DFT results

PBEsol run on NiV2O6 (C2/c) finished: net magnetic moment = 2.00 μB per formula unit
r2SCAN run on ScVO4 (scandium orthovanadate) (No. 13) finished: magnetic moment = 0.00 μB per formula unit
HSE06 run on MgBe2N2 (No. 164) finished: total magnetic moment = 0.00 μB per formula unit
r2SCAN+rVV10 run on GeSe3S (No. 2) finished: total magnetization per formula unit = 0.00 Bohr magnetons
HSE06 run on FeN4 (iron tetranitride) (No. 2) finished: total magnetic moment = 0.00 μB/formula unit
r2SCAN run on NaBO2 (sodium metaborate) (No. 167) finished: magnetic moment = 0.00 μB per formula unit
r2SCAN+rVV10 run on Bi8Se7 (P-3m1) finished: magnetic moment = 0.00 μB per formula unit
r2SCAN+rVV10 run on ZrTiI4 (No. 31) finished: magnetic moment per formula unit = 0.00 μB